Calculations on Ti3Ru4Zn [P4/mmm, tetragonal] with DFT (r2SCAN) yield a unscreened plasma energy of free electrons of 4.91 eV, a least unscreened plasma energy over polarisations of 4.83 eV, a lowest plasmon of 11.42 eV, a sunlight absorbed by an opaque piece of 44 %, a daylight through a 10 nm film of 12 % and a width of hyperbolic range of 0.00 eV.

Calculations on Zr3N4 [Cmcm, orthorhombic] with hybrid DFT (HSE06) yield a theoretical least direct gap of 0.94 eV. In experiments on Zr3N4 (cubic Th3P4 type, I-43d), the band gap is 1.6 eV (direct; spectroscopy combined with theory, soft X-ray spectroscopy).

With DFT (r2SCAN), we obtain for Ti8Nb2Rh [C2/m, monoclinic] a bulk modulus of 129 GPa.

With DFT (r2SCAN), we obtain for a disordered solid solution of Co0.746Pt0.254 [Fm-3m, cubic] a mean sizes of spin moments in atomic spheres (Co) of 2.04 μB and a mean sizes of spin moments in atomic spheres (Pt) of 0.35 μB.